First-principles data

| crystal | space group | case | functional | remark | result | observed |
|---|---|---|---|---|---|---|
| RuAs4 | P21/c | - | DFT (r2SCAN) | - | energy above the convex hull 61 meV atom⁻¹; cohesive energy 3.76 eV/atom; crystallographic density D_x 7.05 g cm⁻³ | - |
| orthorhombic Ni4Co2N | Cmmm | double counting: fixed, bands: r2scan, kelvin: 600 | r2SCAN+DMFT at 600 K with no U on the anions and a fixed double counting | - | relative DMFT spectral weight of the magnetic ions at the poorer gap edge (taken as 0 for no gap or a gap set by a wide band) 0.00 % | - |
| Fm-3m TaN(100) on P4mm BaTiO3(100) | - | - | r2SCAN+rVV10 with HSE06 band edges | this method failed a lab check: a barrier's change between two metals on one substrate | Schottky barrier height for electrons 0.00350 eV; Schottky barrier height for holes 3.28 eV | - |
| SrLaCuAlO5 | Pbcm | - | DFT (r2SCAN) | - | net magnetic moment μ 0.0 μB per atom | - |
| rhombohedral ZrPbO3 | R-3 | - | DFT (r2SCAN) | - | mean clamped-ion dielectric constant 4.536; mean long-wavelength refractive index 2.130; extraordinary minus ordinary refractive index -0.142 | ZrPbO3 (Pbam): electronic permittivity 4.8, refractive index 2.18 (at 589 nm, middle principal value) |
| KRbIn2As2O | Cm | +1.5% shear strain between [010] and [100] | hybrid DFT (HSE06) | - | softest optical mode frequency at q = 0 (negative if unstable) 60.10 1/cm | - |
| orthorhombic CsCdCmTe3 | Cmcm | - | r2SCAN+rVV10 shifted to the HSE06 gap | - | refractive index n_a at 589 nm 2.95; index of refraction for b-polarized light (589 nm) 2.68; refractive index for 589 nm light polarised parallel to the c-axis 2.94 | - |
| orthorhombic GaAgP2S6 | Pbca | - | r2SCAN+rVV10 | - | cell volume per atom 23 Å^3/atom | - |